[LDA] NiCoAsP (Pmm2): cell volume = 99.27 Å³, number of formula units Z = 2, volume per atom = 12.41 Å³
[HSE06] Ti4Bi3Sb (R3): cell volume (hexagonal axes) = 495.7 Å³, number of formula units Z = 3
[PET-MAD-S 1.6 (machine-learned potential)] AlB3Sb4 (R3m): cell volume (hexagonal axes) = 492.7 Å³, number of formula units Z = 3
[r2SCAN+rVV10] TiNi5Al4 (P4/mmm): cell volume (Z = 1) = 119.8 Å³, volume per atom = 11.98 Å³
[PBEsol] Sr2NI (R-3m): cell volume (hexagonal axes, 12 atoms) = 314.0 Å³
[PBEsol] YNi2B2C (I4/mmm): cell volume = 126.6 Å³, number of formula units Z = 2, volume per atom = 10.55 Å³
[rev-vdW-DF2] TiS2 (C2/m): cell volume (Z = 4) = 229.6 Å³
[r2SCANh] V16PbAg8Ca3O48 (P422): cell volume (76 atoms) = 1078 Å³
[PBEsol] MgPdGa (I4mm): cell volume (6 atoms) = 94.65 Å³
[PBEsol] CuAu2 (Cmcm): cell volume = 182.9 Å³, number of formula units Z = 4
[r2SCAN] TaAu (P4/mmm): cell volume = 34.64 Å³, number of formula units Z = 1
[PBEsol] K6NI3 (Fm-3m): cell volume = 1699 Å³, number of atoms in the cell = 40
[SevenNet-l3i5 (machine-learned potential)] CdHg4S5 (R3m): cell volume (hexagonal axes, 30 atoms) = 808.2 Å³
[HSE06] Ga6P2AsSb3 (P3m1): cell volume = 299.3 Å³, number of formula units Z = 1, volume per atom = 24.95 Å³
[r2SCAN] Nb3Ge5 (I4/mcm): cell volume = 549.8 Å³, number of atoms in the cell = 32
[AM05] InNb2B2 (Cmmm): cell volume (Z = 2) = 135.2 Å³, volume per atom = 13.52 Å³
[r2SCAN] MoZn2YO6 (Pc): cell volume = 965.6 Å³, number of atoms in the cell = 80
[HSE06] GeSbO2I (I4mm): cell volume (10 atoms) = 192.3 Å³
[r2SCAN] Ti2Co7 (C2/m) (remark: doubtful): cell volume = 215.8 Å³, number of atoms in the cell = 18
[SevenNet-0 (machine-learned potential)] NbTaTi4Cr2N8 (C2/m): cell volume = 312.6 Å³, number of formula units Z = 2, volume per atom = 9.770 Å³
[PBEsol] AlB3As4 (P-43m): cell volume = 127.1 Å³, number of formula units Z = 1
[PBEsol] GaIn4P5 (R3m): cell volume (hexagonal axes) = 730.1 Å³, number of formula units Z = 3
[r2SCAN+rVV10] β-Nb2N: cell volume = 120.5 Å³, number of formula units Z = 3
[PBEsol] In2AuNi (P2/m): cell volume (12 atoms) = 232.1 Å³